First-principles data

Within r2SCAN+rVV10, Rb2AgNbS4 (Fddd) is found to have a single-crystal elastic constant C11 of 69.6 GPa, a single-crystal elastic constant C12 of 12.1 GPa, a single-crystal elastic constant C13 of 10.2 GPa, a single-crystal elastic constant C22 of 28.9 GPa, a single-crystal elastic constant C23 of 11.3 GPa and a single-crystal elastic constant C33 of 30.6 GPa.

Within r2SCAN, the (11-20) surface of Al3Si9O3N13 (P63/m) is found to have a surface energy of 2.51 J m⁻².

Within r2SCAN, RuTeSe (P213) (temp. 300 K) is found to have a frequency at 50% cumulative lattice thermal conductivity for 100 nm grains of 90 cm-1 and a frequency at 90% cumulative lattice thermal conductivity for 100 nm grains of 179 cm-1.

dimanganese nitride (Mn2N) (P42/mnm) was studied in r2SCAN, where its single-crystal elastic constant C11 equals 175 GPa, its single-crystal elastic constant C12 equals 134 GPa, its single-crystal elastic constant C13 equals 65.4 GPa, its single-crystal elastic constant C33 equals 236 GPa, its single-crystal elastic constant C44 equals 105 GPa and its single-crystal elastic constant C66 equals 84.2 GPa.